Crystal	Space group	Functional	Result
Tl<sub>2</sub>Te (thallous telluride)	P-3m1	DFT-r2SCAN	volume of the unit cell 109.1 Å³; number of formula units Z 1
Sn3SiGe4	Amm2	PET-OMAD-S (machine-learned potential)	volume of the unit cell (16 atoms) 426.5 Å³
NaLuO<sub>2</sub>	C2/m	DFT-r2SCAN	volume of the unit cell (Z = 6) 306.0 Å³; volume per atom 12.75 Å³
In5GaP2Bi4	C2	vdW-DF2	volume of the unit cell (24 atoms) 894.3 Å³; volume per atom 37.26 Å³